Simulation summary

## monoclinic Rh₂La₂Si (C2/c)
r2SCAN results
formation enthalpy: -0.91 eV atom⁻¹

## monoclinic Ga₂Cu₈Mn (C2/m)
r2SCAN results
formation enthalpy: -0.06 eV atom⁻¹